formula  space group  method  remark  result
AlAs  P42/mnm  optPBE-vdW  -  unit cell volume (8 atoms) 199.0 Å³; volume per atom 24.88 Å³
Cd1 Se3 Zn2  #156  Stillinger-Weber (force field)  -  unit cell volume 145.8 Å³; number of formula units Z 1
CaPbSO6  P312  MACE-MPA-0+D3(BJ) (machine-learned potential)  -  unit cell volume (9 atoms) 113.9 Å³
Mg3 O6 W1  #146  r²SCAN+rVV10  -  unit cell volume (hexagonal axes) 312.6 Å³; number of atoms in the cell 30
Ag  Fm-3m  DFT (r2SCAN)  -  unit cell volume (4 atoms) 69.21 Å³
Au2Al  P21/m  DFT (PBEsol)  -  unit cell volume (6 atoms) 100.8 Å³; volume per atom 16.80 Å³
Ca4P2BrCl  I-4  DFT (r2SCAN)  -  unit cell volume (16 atoms) 548.1 Å³
N2 Sc1 Ti1  #123  DFT (r2SCAN)  -  unit cell volume (Z = 1) 41.32 Å³; volume per atom 10.33 Å³
Gd1 S3 Sc1  #62  DFT (PBE)  -  unit cell volume (20 atoms) 433.8 Å³; volume per atom 21.69 Å³
Pd4Ge  P4/nbm  DFT (PBEsol)  -  unit cell volume 153.0 Å³; number of atoms in the cell 10
Cu2 Sn1 Te3  #44  hybrid DFT (HSE06)  -  unit cell volume 348.0 Å³; number of atoms in the cell 12
Ir1 Sr2  #225  PET-MAD-S 1.6 (machine-learned potential)  -  unit cell volume (Z = 4) 374.0 Å³
Cu1 Ga1 O6 Si2  #146  DFT (PBEsol)  -  unit cell volume (hexagonal axes) 268.2 Å³; number of atoms in the cell 30; volume per atom 8.940 Å³
Mg1 Pb1 Se1 Te1  #31  DFT (PBEsol)  -  unit cell volume (Z = 2) 235.5 Å³
Lu7 N16 Zr8  #166  DFT (r2SCAN)  -  unit cell volume (hexagonal axes) 1183 Å³; number of formula units Z 3
Al1 N2 Sc1  #156  SevenNet-l3i5 (machine-learned potential)  -  unit cell volume 50.32 Å³; number of formula units Z 1; volume per atom 12.58 Å³
C10H4N4S2  #14  r²SCAN+rVV10  -  unit cell volume (80 atoms) 899.2 Å³
Al1 F6 Y1  #225  hybrid DFT (HSE06)  -  unit cell volume 503.1 Å³; number of atoms in the cell 32
TaMo4ReS12  P-6  r²SCAN+rVV10  -  unit cell volume (Z = 1) 327.4 Å³
Ag3 Au1  #194  EAM (force field)  -  unit cell volume (Z = 2) 135.5 Å³; volume per atom 16.94 Å³
Ag1 Pa1 Te3  #63  r²SCANh  -  unit cell volume (20 atoms) 596.6 Å³
Hf6CrSn2  P-62m  PET-OMat-S (machine-learned potential)  -  unit cell volume (9 atoms) 190.2 Å³
I1 S1 Y1  #59  rev-vdW-DF2  -  unit cell volume 205.2 Å³; number of formula units Z 2
B2 CoAl  Pm-3m  AM05  -  unit cell volume 22.38 Å³; number of atoms in the cell 2
Y2ReIr3  R-3m  DFT (r2SCAN)  -  unit cell volume (hexagonal axes) 324.9 Å³; number of formula units Z 3
Co6 Mo1 Ta1  #187  PET-OMat-S (machine-learned potential)  -  unit cell volume 93.84 Å³; number of formula units Z 1
Cd6 S1 Se5  #146  Stillinger-Weber (force field)  -  unit cell volume (hexagonal axes) 978.9 Å³; number of atoms in the cell 36
rutile vanadium dioxide  -  PET-OMat-S (machine-learned potential)  doubtful: it relaxed to a cell whose proportions differ from the given one's by over 8%  unit cell volume 61.82 Å³; number of formula units Z 2; volume per atom 10.30 Å³
Mg1 S6 Zn5  #156  DFT (PBEsol)  -  unit cell volume (Z = 1) 237.0 Å³
Cl6 Lu1 Y1  #43  DFT (r2SCAN)  -  unit cell volume (64 atoms) 2022 Å³
Na4HF3  Pm-3m  DFT (r2SCAN)  -  unit cell volume (Z = 1) 98.48 Å³; volume per atom 12.31 Å³
Be1 Br1 I1  #46  PET-MAD-S 1.6+D3(BJ) (machine-learned potential)  -  unit cell volume (Z = 4) 368.9 Å³; volume per atom 30.74 Å³